Calculations on hexagonal AuGa5 (space group #189) with PBEsol yield a unit cell volume (6 atoms) of 105.8 Å³ and a volume per atom of 17.63 Å³. Calculations on tetragonal Al5As4P (space group #119) with r2SCAN+rVV10 yield a unit cell volume of 444.8 Å³ and a number of formula units Z of 2. With rev-vdW-DF2, we obtain for tetragonal CuO4Sn2Zn (space group #99) a unit cell volume (8 atoms) of 133.1 Å³. Calculations on monoclinic Ni2PdPtSi4 (space group #6) with PBE yield a unit cell volume (8 atoms) of 110.4 Å³. With r2SCAN, we obtain for tetragonal BaCa4Si3 (space group #123) a unit cell volume (Z = 1) of 241.5 Å³. Calculations on monoclinic AgCa2CuS4 (space group #12) with r2SCAN0+SOC yield a unit cell volume (Z = 2) of 336.2 Å³ and a volume per atom of 21.01 Å³. With r2SCAN+rVV10, we obtain for perovskite HoO3Sc a unit cell volume (Z = 4) of 240.4 Å³. Calculations on hexagonal AlNbPd2 (space group #194) with PBEsol yield a unit cell volume (Z = 2) of 126.8 Å³. Calculations on orthorhombic C2TiV2 (space group #71) with PET-OMAD-S (machine-learned potential) yield a unit cell volume of 107.9 Å³ and a number of formula units Z of 2. Calculations on trigonal MgO2Zn (space group #156) with r2SCAN+D3(BJ)-ATM yield a unit cell volume of 46.88 Å³ and a number of formula units Z of 1. Calculations on orthorhombic Sc5TiZn6 (space group #71) with PBEsol yield a unit cell volume (24 atoms) of 418.4 Å³. With PBEsol, we obtain for Mg2KAlTe4 (space group I-42m) (remark: doubtful: it relaxed to a cell whose proportions differ from the given one's by over 8%) a unit cell volume (Z = 2) of 530.7 Å³. With r2SCAN, we obtain for orthorhombic HfO8Sn3 (space group #65) a unit cell volume (Z = 2) of 293.6 Å³ and a volume per atom of 12.23 Å³. Calculations on rhombohedral GaInTe2 (space group #166) with PBEsol yield a unit cell volume (hexagonal axes) of 321.6 Å³ and a number of formula units Z of 3. Calculations on wurtzite InAs (space group P63mc) with PBE yield a unit cell volume (4 atoms) of 118.5 Å³ and a volume per atom of 29.64 Å³. With PBEsol, we obtain for orthorhombic AgCo3La2Si4 (space group #21) a unit cell volume of 329.9 Å³ and a number of atoms in the cell of 20.